Simulation summary

compound, space group, theory, remark, result
In3GaP4, "P-43m, cubic", r²SCAN+rVV10, -, unit cell volume 192.4 Å³; number of formula units Z 1
Ag4O3, "I41/amd, tetragonal", HSE06, -, volume of the unit cell 459.0 Å³; number of atoms in the cell 28
CaAg2Te2, "P-3m1, trigonal", MS2, -, conventional cell volume 133.6 Å³; number of formula units Z 1; volume per atom 26.71 Å³
LaPtSn, I41md, r2SCAN, -, conventional cell volume 313.2 Å³; number of formula units Z 4; volume per atom 26.10 Å³
LuSBr, "Pmmn, orthorhombic", r²SCAN+rVV10, -, conventional cell volume 165.1 Å³; number of formula units Z 2; volume per atom 27.52 Å³
platinum (Pt), "Fm-3m, cubic", PBE, -, conventional cell volume 62.47 Å³; number of atoms in the cell 4
Pd3Al, "I4/mmm, tetragonal", vdW-DF, -, unit-cell volume (8 atoms) 125.9 Å³
magnesium tin nitride (MgSnN2), "I-42d, tetragonal", r²SCAN+rVV10, -, volume of the conventional unit cell 221.4 Å³; number of formula units Z 4
MgAg, R-3m, LDA, -, cell volume V (hexagonal axes) 104.9 Å³; number of formula units Z 3
TlCeP2S7, "P21/c, monoclinic", r²SCAN+rVV10, -, unit-cell volume 1073 Å³; number of formula units Z 4
LaIr3, "R-3m, rhombohedral", PBEsol, -, "unit cell volume (hexagonal axes, 36 atoms) 652.7 Å³"
HfNi4Au, F-43m, r2SCAN, -, unit-cell volume 307.9 Å³; number of atoms in the cell 24
ZrAs3, "Pnma, orthorhombic", r²SCAN+D4, -, cell volume 1650 Å³; number of atoms in the cell 80; volume per atom 20.62 Å³
nickel(II) chromite (NiCr2O4), "I41/amd, tetragonal", r²SCAN+U, -, volume of the unit cell (28 atoms) 287.3 Å³
HfPd, "Cmcm, orthorhombic", r2SCAN, -, unit-cell volume (8 atoms) 147.8 Å³
TiS, P4/nmm, CHGNet 0.3.0 (machine-learned potential), doubtful: it relaxed to a cell whose proportions differ from the given one's by over 8%, conventional cell volume 70.48 Å³; number of atoms in the cell 4
TiMoAu, P4/nmm, HSE06, -, volume of the unit cell 96.55 Å³; number of formula units Z 2
Ag2PdF6, "P-31m, trigonal", r2SCAN, -, conventional cell volume 127.5 Å³; number of formula units Z 1; volume per atom 14.17 Å³
Sc3TiB8, "P6/mmm, hexagonal", r2SCAN, -, cell volume V 115.7 Å³; number of atoms in the cell 12; volume per atom 9.640 Å³
Ni4Sn3Sb, "Pmm2, orthorhombic", r2SCAN, -, cell volume (8 atoms) 135.8 Å³
ZnHgS2, "P3m1, trigonal", Stillinger-Weber (force field), -, unit-cell volume (8 atoms) 178.6 Å³; volume per atom 22.33 Å³
KGdCuI5, "C2/c, monoclinic", r2SCAN, -, unit cell volume (Z = 4) 1336 Å³; volume per atom 41.75 Å³
sodium bromate (NaBrO3), "P213, cubic", vdW-DF2, -, unit cell volume 313.8 Å³; number of atoms in the cell 20
CaLaB12, "Fm-3m, cubic", r2SCAN, -, volume of the conventional unit cell (Z = 4) 569.0 Å³; volume per atom 10.16 Å³
lithium indium ditelluride (LiInTe2), "P3m1, trigonal", r²SCAN+rVV10, -, unit cell volume 117.9 Å³; number of atoms in the cell 4
Na2O, Pn-3m, PET-OMAD-S (machine-learned potential), -, unit cell volume 124.8 Å³; number of atoms in the cell 6; volume per atom 20.79 Å³
In4SbAsP2, "P-42m, tetragonal", PBE, -, volume of the unit cell 236.9 Å³; number of atoms in the cell 8; volume per atom 29.62 Å³
Ba2ZrS4, "I4/mmm, tetragonal", PBE+D3, -, volume of the conventional unit cell 382.3 Å³; number of atoms in the cell 14
Pb3ZnSSe3, Amm2, PBEsol, -, volume of the conventional unit cell 428.1 Å³; number of atoms in the cell 16; volume per atom 26.76 Å³
KO3, Imm2, r2SCAN, -, unit cell volume (8 atoms) 148.4 Å³
MnV3Cr3Ru, Pmmm, HSE06, "doubtful: a missing or small moment may come from starting with too little spin, or none", cell volume V (Z = 1) 95.52 Å³
La2NiZnB, "P4/mmm, tetragonal", HSEsol+SOC, -, unit cell volume (Z = 1) 109.3 Å³